First-principles data

When inverse spinel zinc orthostannate (Zn2SnO4) (space group Imma) is calculated with r2SCAN, harmonic, the upper bound over lower bound of the lowest forbidden phonon frequency range (DFT-r2SCAN, 1 if there is none) is 1, the zero-point energy (r2SCAN) is 62.6 meV/atom and the S_vib(298 K, r2SCAN) is 140.0 J/(mol K).
When Ba₂F₈Nb (space group Pnma) is calculated with harmonic phonons (r2SCAN, with PBEsol+U's Born charges), the upper bound over lower bound of the lowest forbidden phonon frequency range (DFT-r2SCAN, 1 if there is none) is 1.04, the zero-point energy (r2SCAN) is 47.0 meV/atom, the S_vib(298 K, r2SCAN) is 288 J/(mol K) and the r2SCAN harmonic phonon heat capacity at 298 K is 238 J/(mol K).
We ran r2SCAN, harmonic on wurtsalt N₂ZnZr (element: Zn) and found that its upper bound over lower bound of the lowest forbidden phonon frequency range (DFT-r2SCAN, 1 if there is none) is 1.12, its zero-point energy (r2SCAN) is 63.1 meV/atom, its S_vib(298 K, r2SCAN) is 82.8 J/(mol K), its zinc phonon band centre ωav (r2SCAN) is 163 cm⁻¹, its mean force constant of Zn (r2SCAN) is 129 N/m and its RMS displacement of Zn along one axis at 0 K (r2SCAN) is 0.0436 angstrom.
We ran r2SCAN, harmonic on Be₈Co₂MgSi (space group P-4m2) and found that its upper bound over lower bound of the lowest forbidden phonon frequency range (DFT-r2SCAN, 1 if there is none) is 1, its zero-point energy (r2SCAN) is 85.4 meV/atom and its S_vib(298 K, r2SCAN) is 152 J/(mol K).
We ran r2SCAN+rVV10, harmonic on Ba₂BiF₂ (space group I4/mmm) and found that its upper bound over lower bound of the lowest forbidden phonon frequency range (DFT-r2SCAN, 1 if there is none) is 1.36, its zero-point energy (r2SCAN) is 26.4 meV/atom and its S_vib(298 K, r2SCAN) is 200.0 J/(mol K).
We ran r2SCAN, harmonic on Ti2Cd (space group I4/mmm) and found that its upper bound over lower bound of the lowest forbidden phonon frequency range (DFT-r2SCAN, 1 if there is none) is 1, its zero-point energy (r2SCAN) is 33.4 meV/atom and its S_vib(298 K, r2SCAN) is 94.5 J/(mol K).
When PtSnO4 (space group I41md) is calculated with r2SCAN, harmonic, the upper bound over lower bound of the lowest forbidden phonon frequency range (DFT-r2SCAN, 1 if there is none) is 1.65, the zero-point energy (r2SCAN) is 74.2 meV/atom and the S_vib(298 K, r2SCAN) is 107.4 J/(mol K).
When Bi2ZnO6 (space group P42/mnm) is calculated with r2SCAN, harmonic, the upper bound over lower bound of the lowest forbidden phonon frequency range (DFT-r2SCAN, 1 if there is none) is 1.19, the zero-point energy (r2SCAN) is 59.0 meV/atom and the S_vib(298 K, r2SCAN) is 201.6 J/(mol K).
We ran r2SCAN, harmonic on BeCd₂O₃ (space group Cmc2₁) and found that its upper bound over lower bound of the lowest forbidden phonon frequency range (DFT-r2SCAN, 1 if there is none) is 1.34, its zero-point energy (r2SCAN) is 67.2 meV/atom and its S_vib(298 K, r2SCAN) is 129.6 J/(mol K).
We ran r2SCAN, harmonic on Ga₆Pt₄Zr (space group P-6m2) and found that its upper bound over lower bound of the lowest forbidden phonon frequency range (DFT-r2SCAN, 1 if there is none) is 1, its zero-point energy (r2SCAN) is 24.8 meV/atom and its S_vib(298 K, r2SCAN) is 440 J/(mol K).
We ran r2SCAN, harmonic on BiNi₇S₁₆ (space group R-3) and found that its upper bound over lower bound of the lowest forbidden phonon frequency range (DFT-r2SCAN, 1 if there is none) is 1.46, its zero-point energy (r2SCAN) is 41.7 meV/atom and its S_vib(298 K, r2SCAN) is 658 J/(mol K).
We ran r2SCAN+rVV10, harmonic on CdZnTe2 (space group R3m) and found that its upper bound over lower bound of the lowest forbidden phonon frequency range (DFT-r2SCAN, 1 if there is none) is 1, its zero-point energy (r2SCAN) is 21.0 meV/atom and its S_vib(298 K, r2SCAN) is 179.2 J/(mol K).
When LiO₆SbTe (space group P-31c) (element: Li) is calculated with r2SCAN, harmonic, the upper bound over lower bound of the lowest forbidden phonon frequency range (DFT-r2SCAN, 1 if there is none) is 1.2, the zero-point energy (r2SCAN) is 73.6 meV/atom, the S_vib(298 K, r2SCAN) is 161.1 J/(mol K), the lithium phonon band centre ωav (r2SCAN) is 183 cm⁻¹, the mean force constant of Li (r2SCAN) is 16 N/m and the RMS displacement of Li along one axis at 0 K (r2SCAN) is 0.1203 angstrom.
When O₉Sr₃Y₄ (space group R3) is calculated with r2SCAN+rVV10, harmonic, the upper bound over lower bound of the lowest forbidden phonon frequency range (DFT-r2SCAN, 1 if there is none) is 1.04, the zero-point energy (r2SCAN) is 51.8 meV/atom and the S_vib(298 K, r2SCAN) is 387 J/(mol K).
When Al₂BCa₂Ru₂ (space group I4/mmm) is calculated with r2SCAN+rVV10, harmonic, the upper bound over lower bound of the lowest forbidden phonon frequency range (DFT-r2SCAN, 1 if there is none) is 1.03, the zero-point energy (r2SCAN) is 46.8 meV/atom and the S_vib(298 K, r2SCAN) is 181.3 J/(mol K).
We ran r2SCAN, harmonic on CuRu₂Y₃ (space group P4/mmm) and found that its upper bound over lower bound of the lowest forbidden phonon frequency range (DFT-r2SCAN, 1 if there is none) is 1, its zero-point energy (r2SCAN) is 24.4 meV/atom and its S_vib(298 K, r2SCAN) is 228.6 J/(mol K).
Experiment gives ZnO (zincite, P63mc) a standard entropy of 43.9 J/(mol K) (298 K). We ran r2SCAN, harmonic on B3 zinc(II) oxide (ZnO) and found that its upper bound over lower bound of the lowest forbidden phonon frequency range (DFT-r2SCAN, 1 if there is none) is 1.47, its zero-point energy (r2SCAN) is 59.3 meV/atom and its S_vib(298 K, r2SCAN) is 44.2 J/(mol K).
When AgPtAsS2 (space group Cmc21) is calculated with r2SCAN+rVV10, harmonic, the upper bound over lower bound of the lowest forbidden phonon frequency range (DFT-r2SCAN, 1 if there is none) is 1.09, the zero-point energy (r2SCAN) is 37.0 meV/atom and the S_vib(298 K, r2SCAN) is 161.0 J/(mol K).
When TaAu4 (space group I4/mmm) is calculated with r2SCAN, harmonic, the upper bound over lower bound of the lowest forbidden phonon frequency range (DFT-r2SCAN, 1 if there is none) is 1, the zero-point energy (r2SCAN) is 18.0 meV/atom and the S_vib(298 K, r2SCAN) is 230.0 J/(mol K).
We ran r2SCAN, harmonic on Y4InN3 (space group P63/mmc) and found that its upper bound over lower bound of the lowest forbidden phonon frequency range (DFT-r2SCAN, 1 if there is none) is 1.1, its zero-point energy (r2SCAN) is 46.7 meV/atom and its S_vib(298 K, r2SCAN) is 210.4 J/(mol K).
When indium vanadate (InVO₄) (space group P2₁) is calculated with r2SCAN, harmonic, the upper bound over lower bound of the lowest forbidden phonon frequency range (DFT-r2SCAN, 1 if there is none) is 1.18, the zero-point energy (r2SCAN) is 71.8 meV/atom and the S_vib(298 K, r2SCAN) is 107.4 J/(mol K).
We ran r2SCAN, harmonic on BeCaGe (space group P-6m2) and found that its upper bound over lower bound of the lowest forbidden phonon frequency range (DFT-r2SCAN, 1 if there is none) is 1.48, its zero-point energy (r2SCAN) is 46.4 meV/atom and its S_vib(298 K, r2SCAN) is 78.6 J/(mol K).
We ran r2SCAN+rVV10, harmonic on CuGa₂Sb₅Ti₁₀ (space group Cm) (element: Sb) and found that its upper bound over lower bound of the lowest forbidden phonon frequency range (DFT-r2SCAN, 1 if there is none) is 1.05, its zero-point energy (r2SCAN) is 35.7 meV/atom, its S_vib(298 K, r2SCAN) is 536 J/(mol K), its antimony phonon band centre ωav (r2SCAN) is 147 cm⁻¹, its mean force constant of Sb (r2SCAN) is 179 N/m and its RMS displacement of Sb along one axis at 0 K (r2SCAN) is 0.0331 angstrom.
We ran r2SCAN, harmonic on RhSnTb (space group P-62m) and found that its upper bound over lower bound of the lowest forbidden phonon frequency range (DFT-r2SCAN, 1 if there is none) is 1.06, its zero-point energy (r2SCAN) is 21.4 meV/atom and its S_vib(298 K, r2SCAN) is 124.2 J/(mol K).
When BaO₇Sr₂Ti₂ (space group I4/mmm) is calculated with r2SCAN, harmonic, the upper bound over lower bound of the lowest forbidden phonon frequency range (DFT-r2SCAN, 1 if there is none) is 1, the zero-point energy (r2SCAN) is 55.7 meV/atom and the S_vib(298 K, r2SCAN) is 276 J/(mol K).
When BeZnSi2As4 (space group I-4) is calculated with r2SCAN, harmonic, the upper bound over lower bound of the lowest forbidden phonon frequency range (DFT-r2SCAN, 1 if there is none) is 1.4, the zero-point energy (r2SCAN) is 47.8 meV/atom and the S_vib(298 K, r2SCAN) is 207.2 J/(mol K).
We ran r2SCAN+rVV10, harmonic on CuS₃TiTl (space group Cmc2₁) and found that its upper bound over lower bound of the lowest forbidden phonon frequency range (DFT-r2SCAN, 1 if there is none) is 1, its zero-point energy (r2SCAN) is 35.0 meV/atom and its S_vib(298 K, r2SCAN) is 207.6 J/(mol K).
We ran r2SCAN, harmonic on NbO₄Ta (space group I4₁) and found that its upper bound over lower bound of the lowest forbidden phonon frequency range (DFT-r2SCAN, 1 if there is none) is 1.15, its zero-point energy (r2SCAN) is 67.4 meV/atom and its S_vib(298 K, r2SCAN) is 112.2 J/(mol K).
When lithium cyanide (LiCN) (space group Pnma) is calculated with r2SCAN, harmonic, the upper bound over lower bound of the lowest forbidden phonon frequency range (DFT-r2SCAN, 1 if there is none) is 1.08, the zero-point energy (r2SCAN) is 88.2 meV/atom and the S_vib(298 K, r2SCAN) is 66.9 J/(mol K).
We ran r2SCAN, harmonic on BaO₉Te₄ (space group C2/c) and found that its upper bound over lower bound of the lowest forbidden phonon frequency range (DFT-r2SCAN, 1 if there is none) is 1.03, its zero-point energy (r2SCAN) is 58.5 meV/atom and its S_vib(298 K, r2SCAN) is 358 J/(mol K).
We ran r2SCAN, harmonic on LaN₅NbTi₃ (space group Pmmn) and found that its upper bound over lower bound of the lowest forbidden phonon frequency range (DFT-r2SCAN, 1 if there is none) is 1, its zero-point energy (r2SCAN) is 64.1 meV/atom and its S_vib(298 K, r2SCAN) is 188 J/(mol K).
We ran r2SCAN, harmonic on BeNi₂Si (space group Fm-3m) and found that its upper bound over lower bound of the lowest forbidden phonon frequency range (DFT-r2SCAN, 1 if there is none) is 1.42, its zero-point energy (r2SCAN) is 51.1 meV/atom and its S_vib(298 K, r2SCAN) is 91.6 J/(mol K).